LaFClI (R3m), +1.5% biaxial strain in the (0001) plane
functional: r2SCAN+D3(BJ)
strain energy E$_s$: 4.718 meV/atom
avg. in-plane stress (+ = tension): 1.776 GPa

SrAu$_5$ (P6/mmm), keeping the SrPt$_5$ lattice
functional: DFT (PBEsol)
minimum optical phonon frequency ω$_{min}$ at the Γ point (imaginary modes negative): 30.27 cm-1
ρ$_{ph}$(300 K) in the ab plane: 21.54 micro-ohm cm
phonon-induced electrical resistivity in the c direction at 300 K: 8.142 micro-ohm cm
EPC constant λ: 0.392
electronic mean free path at T = 300 K: 10.52 nm

Sr$_2$InSi (Amm2)
functional: hybrid DFT (HSE06)
remark: without LO-TO splitting
highest-frequency Γ mode without LO–TO splitting: 237 cm-1

Cd$_3$HgTe$_4$ (Fmm2)
functional: evGW0@r2SCAN
calculated smallest direct gap: 1.100 eV
expt.: Cd0.75Hg0.25Te (alloy, F-43m): optical gap = 1.15 eV (film, electrodeposited as x = 0.72, annealed at 300 C with Hg loss, optical absorption)

SbN$_2$F$_5$ (Immm), (001) slab, outermost layer 2 F, subsurface SbN$_2$F, from the bulk band edges
functional: hybrid DFT (HSE06)
surface ionisation energy: 11.85 eV

CdBr$_2$(0001) [4H polytype]/NiCl$_2$(0001)
functional: r2SCAN+rVV10 with HSE06 band edges
valence band offset E$_v$(CdBr$_2$) − E$_v$(NiCl$_2$): 0.349 eV
conduction band offset E$_c$(CdBr$_2$) − E$_c$(NiCl$_2$): 0.00290 eV

MgPt$_{12}$B$_4$ (Im-3)
functional: DFT (r2SCAN)
principal component of the electric field gradient at the magnesium site: 0.00 ×10²¹ V/m²
principal component of the electric field gradient at the boron site: 0.08 ×10²¹ V/m²
B quadrupolar asymmetry parameter η$_Q$: 0.00

Tb$_5$S$_7$ (C2/m)
functional: DFT (r2SCAN)
interband imaginary permittivity ε″ at 3 eV: 0.52
interband imaginary permittivity ε″ at 5 eV: 7.8